r2SCAN+U predicts that MnGaB$_2$O$_6$ (P$\bar{1}$) has a net spin moment of 0.00 Bohr magnetons per atom. r2SCAN meta-GGA predicts that PtFe$_3$ (Fm$\bar{3}$m) has a net spin moment of 2.35 Bohr magnetons per atom. As measured, PtFe3 (Cu3Au type, Pm-3m) has a saturation moment per atom of 2.24 μB (0 K, ordered state). r2SCAN meta-GGA gives double perovskite EuBa$_2$SbO$_6$ a net spin moment of 0.60 Bohr magnetons per atom. HSE06 hybrid DFT gives LuVO3 (Pnma) (at 15 GPa) a net spin moment of 0.40 Bohr magnetons per atom. HSE06 hybrid DFT predicts that SnIn$_2$ZnN$_4$ (Pmn2$_1$) has a net spin moment of 0.00 Bohr magnetons per atom. r2SCAN meta-GGA predicts that CaMnAs2 (P4/nmm) has a net spin moment of 0.00 Bohr magnetons per atom. r2SCAN meta-GGA gives Ta$_2$HfN$_3$ (P3$_1$12) a net spin moment of 0.00 Bohr magnetons per atom. r2SCAN+U+rVV10 predicts that CoCuBi$_2$O$_6$ (C2/c) has a net spin moment of 0.00 Bohr magnetons per atom. r2SCAN meta-GGA gives SnFe$_3$Sc$_2$ (P$\bar{3}$m1) a net spin moment of 1.14 Bohr magnetons per atom. r2SCAN meta-GGA gives U3Np2P2 (C2/m) a net spin moment of 0.00 Bohr magnetons per atom. r2SCAN meta-GGA gives MoPd12Al3 (P4/mmm) a net spin moment of 0.04 Bohr magnetons per atom. r2SCAN+rVV10 gives AlScP$_2$ (P4/nmm) a net spin moment of 0.00 Bohr magnetons per atom. r2SCAN meta-GGA gives A15 Cr$_3$Si a net spin moment of 0.00 Bohr magnetons per atom. r2SCAN meta-GGA predicts that NiPtCo$_2$Cu$_2$ (P4/mmm) (-0.5% biaxial strain parallel to (001)) has a net spin moment of 0.74 Bohr magnetons per atom. PBEsol+SOC gives In$_3$Pd$_2$Gd (P6/mmm) a net spin moment of 1.18 Bohr magnetons per atom. r2SCAN+rVV10 predicts that Np$_2$RhRb$_2$S$_6$ (C2/m) has a net spin moment of 0.64 Bohr magnetons per atom.